Calculated properties

| compound | symmetry | functional | result |
|---|---|---|---|
| Sr$_{2}$CaPd$_{7}$Pt$_{2}$ | R$\bar{3}$m | DFT-r2SCAN | minimum Pd–Pt interatomic distance 2.68 Å; closest Pd–Pd contact distance 2.71 Å; minimum Sr–Pd interatomic distance 3.12 Å; minimum Ca–Pt interatomic distance 3.14 Å |
| CuAsSe$_{2}$ | Cm | r2SCAN+rVV10 | average volume per atom 24.0 Å^3/atom |
| Co$_{5}$Cu$_{2}$ | Immm | DFT-HSE06 | calculated E$_{gap}$ 0.00 eV |
| Gd$_{3}$Mg$_{3}$PtGe$_{2}$ | P$\bar{6}$2m | DFT-r2SCAN | avg. Bader charge (Gd) 1.43 e; avg. Bader charge (Mg) 1.46 e; avg. Bader charge (Pt) -3.82 e; avg. Bader charge (Ge) -2.42 e |